[DFT-r2SCAN] alpha-PbO2 (Pbcn): cell volume V = 164.5 Å³, number of atoms in the cell = 12
[DFT-PBEsol] Sc3RhAl3Sn2 intermetallic (#189): cell volume V (9 atoms) = 171.4 Å³
[r2SCAN+U] Ca5Mn4O10 (calcium manganese oxide) (#5): cell volume V = 481.5 Å³, number of atoms in the cell = 38
[DFT-r2SCAN] MgO4H2 (#14): cell volume V = 109.5 Å³, number of formula units Z = 2
[WC] SnGe (F-43m): cell volume V = 228.1 Å³, number of formula units Z = 4
[SevenNet-0 (machine-learned potential)] YTaO4 (yttrium tantalate) (#115): cell volume V (6 atoms) = 69.63 Å³, volume per atom = 11.61 Å³
[r2SCAN+rVV10] BaHAt (#129): cell volume V (Z = 2) = 180.0 Å³, volume per atom = 30.00 Å³
[r2SCAN+rVV10] NbVO4 (I41/a): cell volume V (Z = 8) = 526.6 Å³, volume per atom = 10.97 Å³
[PET-OMat-S (machine-learned potential)] MnCdSeTe (#8): cell volume V (Z = 2) = 248.1 Å³
[SevenNet-0 (machine-learned potential)] SnSiGe2 (#115): cell volume V = 101.7 Å³, number of formula units Z = 1
[DFT-HSE06] Sn2Mg2GeO8 (#5): cell volume V (Z = 2) = 304.3 Å³, volume per atom = 11.70 Å³
[r2SCAN+rVV10] Ca3Fe2O4Cl2 (I4/mmm): cell volume V (Z = 2) = 313.2 Å³
[PBE+D3(BJ)] Mg2SnTe3 (Immm): cell volume V = 339.8 Å³, number of atoms in the cell = 12, volume per atom = 28.32 Å³
[DFT-PBEsol] InAlTe3 (indium aluminum telluride) (#148): cell volume V (hexagonal axes, Z = 6) = 868.7 Å³, volume per atom = 28.96 Å³
[DFT-PBEsol] WZn3 intermetallic (#221): cell volume V (Z = 1) = 55.25 Å³
[DFT-PBEsol] Au2Ca2AsSb (#156): cell volume V = 136.5 Å³, number of formula units Z = 1
[RPBE] LiCuVO4 (lithium copper vanadate) (#74) (remark: it relaxed far from the starting structure): cell volume V (28 atoms) = 371.8 Å³
[optB88-vdW] CB4Cl6O (#160): cell volume V (hexagonal axes) = 737.6 Å³, number of formula units Z = 3
[DFT-PBE] TbPdIn intermetallic (#189): cell volume V (Z = 3) = 200.5 Å³
[DFT-r2SCAN] Nb8Co2PdSb4 (niobium cobalt palladium antimonide) (#121): cell volume V = 545.4 Å³, number of atoms in the cell = 30
[DFT-r2SCAN] Na2PtH6 (sodium platinum hydride) (#225): cell volume V (Z = 4) = 380.8 Å³, volume per atom = 10.58 Å³
[DFT-r2SCAN] La6RhIr2 intermetallic (#15): cell volume V = 1194 Å³, number of formula units Z = 4, volume per atom = 33.18 Å³
[MACE-MPA-0+D3(BJ) (machine-learned potential)] cassiterite (tin dioxide): cell volume V (6 atoms) = 73.98 Å³, volume per atom = 12.33 Å³
[r2SCAN+U] CrSn2F11 (chromium tin fluoride) (#45): cell volume V (Z = 4) = 659.1 Å³
[BLYP] RbCu2VS4 (Ama2): cell volume V = 831.0 Å³, number of atoms in the cell = 32
[vdW-DF2] Sr2ScNbO6 (strontium scandium niobium oxide) (#87): cell volume V = 280.3 Å³, number of atoms in the cell = 20
[DFT-PBE] Sc6In2GaN9 (scandium indium gallium nitride) (#162): cell volume V (Z = 1) = 210.4 Å³
[DFT (LDA)] Ti2Y2GeSi (#99): cell volume V = 117.7 Å³, number of formula units Z = 1
[MACE-MPA-0 (machine-learned potential)] ScGaO3 (scandium gallium oxide) (#15): cell volume V = 522.6 Å³, number of formula units Z = 8
[DFT-PBE] La3VAs5 (P63/mcm): cell volume V = 414.9 Å³, number of atoms in the cell = 18
[r2SCAN+rVV10] YAgSe2 (yttrium silver selenide) (#19): cell volume V = 391.7 Å³, number of atoms in the cell = 16
[DFT-PBEsol] Zr2FeIr intermetallic (#123) (remark: doubtful): cell volume V (4 atoms) = 66.43 Å³